HSE06 gives Ca4TeS3 (space group Pm-3m) a calculated VBM–CBM gap of 3.03 eV.

PET-MAD-S 1.6 (machine-learned potential) gives GaAl2N2As (space group I-4m2) a cell volume per atom of 14.0 Å^3/atom.

PBEsol gives Zr2N2S (space group P-3m1) (+1.5% biaxial strain in the (0001) plane) an out-of-plane strain ε⊥ for the (0001) orientation of -1.167 %.

rVV10 gives a 2D sheet of PbGeBr2I2 (space group P2/m, #10) (1 layer) a cleavage energy of 0.25 J/m^2.